Computed values

Calculations on CoRhSi (#62) with r²SCAN yield a cell volume (12 atoms) of 144.4 Å³.
Calculations on HfSeTe (#156) with rVV10 yield a cell volume of 85.76 Å³, a number of formula units Z of 1 and a volume per atom of 28.59 Å³.